Simulation summary

Compound & Symmetry & Case & Functional & Remark & Result \\
\hline
WNb$_{2}$C$_{2}$Si & P6$_{3}$/mmc & - & PET-OMat-S (machine-learned potential) & - & formation energy per atom -0.29 eV per atom \\
V$_{5}$MnRu$_{2}$ & I4/mmm & - & r²SCAN & - & magnetization 0.004 T; DOS spin polarization at E$_{F}$ -54 % \\
VPt5 & Cmmm & - & r²SCAN & - & relative change in magnetic moment per unit volumetric strain, (dM/M)/(dV/V) 2.37; bulk modulus (K) 256 GPa \\
B3As2Sb & I-4m2 & at 10 GPa & PBE0 & - & calculated E$_{g}$^dir 2.243 eV \\
InAlO$_{3}$ & R$\bar{3}$ & - & HSE06 & - & calculated smallest direct band-gap energy E$_{g}$,dir 4.54 eV; calculated band gap with SOC 4.34 eV \\
Y$_{5}$Pt$_{2}$Sb & I4/mcm & - & r²SCAN & - & bulk elastic modulus 74 GPa \\
In2Ga2S5Se & C2 & -3% uniaxial strain along [100] & HSE06 & without LO-TO splitting & highest phonon wavenumber at q = 0 (without LO–TO splitting) 364 cm^-1 \\
Fe5Co3Ni2 & R-3m & double counting: fixed, bands: pbesol, kelvin: 600 & PBEsol+DMFT at 600 K with a fixed double counting & - & magnetic-ion share of the DMFT DOS at the gap edge where that share is smaller (0 if gapless or if a wide band sets the gap) 0.00 %; mean persistent Fe moment (DMFT) 2.46 μB \\
AgPt$_{2}$IrSe$_{6}$ & P$\bar{3}$1m & - & r2SCAN+rVV10 & - & net magnetic moment μ 0.00 μB per atom \\
Sc$_{3}$SnB & Pm$\bar{3}$m & - & r²SCAN & without LO-TO splitting & highest phonon wavenumber at q = 0 (without LO–TO splitting) 485 cm^-1 \\
Mg$_{3}$Ga$_{2}$O$_{4}$ & P$\bar{3}$m1 & - & r²SCAN & - & density 4.59 g/cm³; E$_{compound}$ − E$_{competing}$ phases 64 meV per atom; cohesive energy E$_{c}$ 4.78 eV per atom; density of states at the Fermi energy 0.06 per eV per atom \\
Zr$_{3}$Al$_{2}$ & P4$_{2}$/mnm & - & r²SCAN & - & intraband plasma frequency Ω$_{p}$ 2.7 eV; root mean square electron velocity on the Fermi surface 0.22 ×10⁶ m/s; sum of the spin-up and spin-down DOS at the Fermi energy 1.19 per eV per atom; total e–ph coupling constant 0.98; transport e-ph coupling strength (λ$_{tr}$) 0.92; energy below which phonons contribute 50% of the transport coupling constant λ$_{tr}$ 13 meV \\